First-principles data

| crystal | space group | functional | result |
|---|---|---|---|
| MoReTaP3 | Cm, no. 8 | r2SCAN | cell volume 175.8 Å³; number of atoms in the cell 12 |
| TaTi2C2 | Fddd, no. 70 | r2SCAN | cell volume (Z = 16) 985.6 Å³ |
| rock-salt LuS | - | r2SCAN | cell volume 154.1 Å³; number of atoms in the cell 8 |
| BaIrSnGe | P4/nmm | r2SCAN | cell volume (8 atoms) 216.6 Å³ |
| FeWMg2 | P4/nmm, no. 129 | r2SCAN | cell volume (48 atoms) 871.2 Å³; volume per atom 18.15 Å³ |
| CoTa | P6_3/mmc, no. 194 | r2SCAN | cell volume (12 atoms) 166.1 Å³ |
| ZnO | F-43m, no. 216 | LDA | cell volume 89.74 Å³; number of formula units Z 4 |
| ordered NiSi0.875Ge0.125 | R3, no. 146 | r2SCAN | cell volume (hexagonal axes, 48 atoms) 544.0 Å³ |